r2SCAN+rVV10 predicts that RhS2Br12 (R-3m) has a unit cell volume (hexagonal axes, Z = 3) of 1551 Å³ and a volume per atom of 34.46 Å³. HSE06 hybrid DFT gives Zn₄Cd₂S₅Se (R3m) a unit cell volume (hexagonal axes, Z = 3) of 801.7 Å³. r2SCAN meta-GGA gives Os₄RuCoRe₂ (Amm2) a unit cell volume (16 atoms) of 218.1 Å³ and a volume per atom of 13.63 Å³. GGA-PBEsol predicts that Nb₅TaN₆ (R32) has a unit cell volume (hexagonal axes, 36 atoms) of 383.5 Å³. r2SCAN meta-GGA gives ErBaB₂O₆ (R-3) a unit cell volume (hexagonal axes, 30 atoms) of 410.9 Å³ and a volume per atom of 13.70 Å³. r2SCAN+D4 gives TiSe₅ (Fmm2) a unit cell volume (24 atoms) of 609.6 Å³. vdW-DF2 gives AgKO₂ (Pmmm) a unit cell volume of 69.73 Å³ and a number of formula units Z of 1. GGA-PBEsol predicts that YTaAl (P4/nmm) has a unit cell volume (6 atoms) of 131.7 Å³. GFN1-xTB (tight binding) predicts that In₃PAs₂ (I-4m2) has a unit cell volume (12 atoms) of 330.3 Å³. r2SCAN meta-GGA predicts that GeSi₅C₆ (Pmm2) has a unit cell volume of 127.0 Å³, a number of formula units Z of 1 and a volume per atom of 10.58 Å³. DFT-LDA gives B2 YZn (Pm-3m) a unit cell volume (Z = 1) of 41.82 Å³. r2SCAN meta-GGA predicts that AgLiCl₂ (R-3m) has a unit cell volume (hexagonal axes) of 230.5 Å³ and a number of atoms in the cell of 12. r2SCAN+rVV10 gives L12 Pd₃Sc (Pm-3m) a unit cell volume (Z = 1) of 62.38 Å³. GGA-PBE gives low kalsilite (AlKSiO₄) a unit cell volume (14 atoms) of 208.9 Å³ and a volume per atom of 14.92 Å³. rev-vdW-DF2 gives rock-salt SrO a unit cell volume (Z = 4) of 140.2 Å³. GAM predicts that Pd₂NiO₄ (Cmmm) has a unit cell volume (Z = 2) of 174.5 Å³. SevenNet-0 (machine-learned potential) predicts that HgAg₂SiS₃Se (Cm) has a unit cell volume of 384.4 Å³, a number of atoms in the cell of 16 and a volume per atom of 24.02 Å³. r2SCAN+rVV10 gives GaMg₄Li₃ (R-3m) a unit cell volume (hexagonal axes) of 452.2 Å³ and a number of atoms in the cell of 24. MACE-MPA-0 (machine-learned potential) predicts that ZnFe₃ (Pm-3m) has a unit cell volume of 48.71 Å³ and a number of atoms in the cell of 4. SevenNet-l3i5 (machine-learned potential) predicts that Al₃ZnLa₃Si₂ (P-62m) has a unit cell volume of 201.9 Å³ and a number of atoms in the cell of 9. rev-vdW-DF2 predicts that TiMnIr2Br12 (C2) has a unit cell volume of 868.8 Å³ and a number of atoms in the cell of 32. SevenNet-l3i5 (machine-learned potential) gives SnCu₄Pt₃ (P-1) a unit cell volume (Z = 1) of 115.8 Å³. optB88-vdW gives CuAuMg₂ (P4/mmm) a unit cell volume of 67.65 Å³, a number of atoms in the cell of 4 and a volume per atom of 16.91 Å³. GGA-PBEsol gives ZnMgO₂ (Pmc2₁) a unit cell volume of 94.58 Å³ and a number of atoms in the cell of 8.